First-principles data

formula  space group  theory  result
Bi1 O7 P2  P2$_1$, monoclinic  r2SCAN  Bi 6s partial density of states at the Fermi level per eV per Bi atom 0.66; Bi 6p partial density of states at the Fermi level per eV per Bi atom 0.019; P 3p partial density of states at the Fermi level per eV per P atom 0.024; O 2p partial density of states at the Fermi level per eV per O atom 0.27
Ca2 Ga1 In2 O8 Sc1  Cm, monoclinic  HSE06  computed electronic band gap 3.27 eV